Simulation summary

crystal	space group	theory	plasma frequency ωp [eV]	rms electron group velocity at EF [×10⁵ m/s]	resistivity–mean free path product (ρλ) [×10⁻¹⁶ Ω m²]	minimum plasma energy ħω_p [eV]	max. plasma freq. [eV]	ρλ product along the best axis [×10⁻¹⁶ Ω m²]
La3Mg3Pt2Au	P-62m, No. 189	r2SCAN meta-GGA	3.38	3.78	17.5	2.83	4.27	11.5
TiCoGa	P-62m, No. 189	r2SCAN meta-GGA	2.00	2.04	27.0	1.77	2.40	19.6
TiPt2Ga2	Pmmn, No. 59	r2SCAN meta-GGA	3.65	4.17	16.8	1.72	4.49	11.3
Y8CTe4S3	R-3m, No. 166	r2SCAN meta-GGA	2.24	3.90	42.1	1.51	2.53	34.5
BaAuZn	P63/mmc	r2SCAN meta-GGA	4.83	6.26	14.5	4.14	5.14	14.1
Ba2Pt4Ge3Bi	P-4m2, No. 115	r2SCAN meta-GGA	3.90	5.07	19.1	2.63	4.40	14.6
BaPtAgIn	R3m, No. 160	r2SCAN meta-GGA	4.73	6.66	16.7	2.47	5.52	12.9
Y2Cu2Sn	P4/mbm, No. 127	r2SCAN meta-GGA	3.93	4.84	17.4	2.80	5.53	9.70
VRhAl2	P4/mmm, No. 123	r2SCAN meta-GGA	2.65	2.34	19.9	2.57	2.69	17.3
V3Se4S2	P-6m2, No. 187	r2SCAN+rVV10	0.47	1.56	380	0.04	0.57	255
CuIn8	I4/mmm, No. 139	r2SCAN meta-GGA	8.29	12.9	9.65	8.17	8.53	9.10
TiCoIn	Cmcm, No. 63	r2SCAN meta-GGA	4.05	5.36	17.1	2.09	4.76	12.4